{"compound": "CaCo3O14P4", "space_group": "P21/c", "method": "r2SCAN+U shifted to the HSE06 gap", "energy at which direct absorption first reaches 1 per micrometre [eV]": 5.06, "calculated excess of the optical onset over the energy gap [eV]": 0.34, "energy at which direct absorption first reaches 10 per micrometre [eV]": 7.13, "coefficient of direct absorption for 589 nm light [per μm]": 0.00, "limiting efficiency of a 0.5-micrometre-thick solar cell based on the direct absorption spectrum [%]": 0.0}
{"compound": "C15H15FN2O3", "space_group": "P-1", "method": "r2SCAN+rVV10 shifted to the HSE06 gap", "energy at which direct absorption first reaches 1 per micrometre [eV]": 4.27, "calculated excess of the optical onset over the energy gap [eV]": 0.05, "energy at which direct absorption first reaches 10 per micrometre [eV]": 4.44, "coefficient of direct absorption for 589 nm light [per μm]": 0.00, "limiting efficiency of a 0.5-micrometre-thick solar cell based on the direct absorption spectrum [%]": 0.0}